According to r2SCAN, Ta4Ni2C (Fd-3m) has a total magnetic moment of 0.00 μB/formula unit.

At the r²SCAN+rVV10 level, GeWTe3 (P-1) shows a total magnetic moment of 0.00 μB/formula unit.

At the r2SCAN level, Zr5O2N5 (C2/m) shows a total magnetic moment of 0.00 μB/formula unit.

According to r2SCAN, Co3Rh3Pt2 (Pmm2) (remark: another spin order may be lower) has a total magnetic moment of 9.60 μB/formula unit.

At the HSEsol level, NaNbS2 (P-6m2) shows a total magnetic moment of 0.00 μB/formula unit.

At the r²SCAN+rVV10 level, KSr2Cl5 (I4/mcm) shows a total magnetic moment of 0.00 μB/formula unit.

At the PBEsol level, SrCaMn2Bi4 (P4mm) (remark: not the ground state) shows a total magnetic moment of 7.89 μB/formula unit.

At the r2SCAN level, Zr2MnRh (Fm-3m) shows a total magnetic moment of 2.23 μB/formula unit.

According to PBE, LaFe3Si2 (Imma) has a total magnetic moment of 3.05 μB/formula unit.

According to r2SCAN, CuSnNb3S6 (P6_3) has a total magnetic moment of 0.00 μB/formula unit.

According to PBEsol, MnIrNiIn (F-43m) (remark: another spin order may be lower) has a total magnetic moment of 4.39 μB/formula unit.

At the r2SCAN level, FeCoPd2Mn2Ni2 (P2/m) (remark: another spin order may be lower) shows a total magnetic moment of 13.80 μB/formula unit.

According to TASK, L12 TiCo3 (remark: doubtful) has a total magnetic moment of 2.80 μB/formula unit.

According to SCAN, MnP-type IrSi (Pnma) has a total magnetic moment of 0.00 μB/formula unit.

According to HSE06, GaRhO3 (C2/m) has a total magnetic moment of 0.00 μB/formula unit.

At the r²SCAN+rVV10 level, Rb2Al2Sb3 (Pbca) shows a total magnetic moment of 0.00 μB/formula unit.

At the PBE level, NdCrB2S (P3m1) (remark: 4f moments left out) shows a total magnetic moment of 0.00 μB/formula unit.

At the PBE+rVV10L level, ilmenite iron(II) titanate shows a total magnetic moment of 4.0 μB/formula unit.

At the r²SCAN+rVV10 level, C7H10CuN2O6 (P-1) shows a total magnetic moment of 0.00 μB/formula unit.

According to HSE06, Ba6Ni3Sc2IrO18 (R-3m) (remark: the magnetic order is undecided) has a total magnetic moment of 0.00 μB/formula unit.

According to PBEsol, PbVCSn (P3m1) (remark: another spin order may be lower) has a total magnetic moment of 1.64 μB/formula unit.

At the r2SCAN level, Heusler MgNi2Sb shows a total magnetic moment of 0.00 μB/formula unit.

According to r²SCAN+rVV10, C20H24CoN14O4 (P-1) has a total magnetic moment of 3.00 μB/formula unit.

At the revPBE+D3 level, Heusler Mn2VGa (Fm-3m) shows a total magnetic moment of 2.0 μB/formula unit.